First-principles data

Crystal & Symmetry & Theory & Number of interstitial electrons per formula unit \\
\hline
In$_{2}$Ba$_{6}$O & Fm$\bar{3}$m & r2SCAN & 0.37 \\
LaCa$_{2}$ & Cm & r2SCAN & 0.37 \\